Simulation summary

| Crystal | Symmetry | Functional | Calculated direct bandgap E_g,dir (G0W0 with SOC) [eV] | Calculated difference between the direct and fundamental band gaps (G0W0+SOC) [eV] |
|---|---|---|---|---|
| MgBe2Te3 | Cc | G₀W₀@r2SCAN (with r2SCAN's spin-orbit coupling added) | 3.66 | 0.56 |
| In2BaTe4 | Cccm, no. 66 | G₀W₀@r2SCAN (with r2SCAN's spin-orbit coupling added) | 2.12 | 0.35 |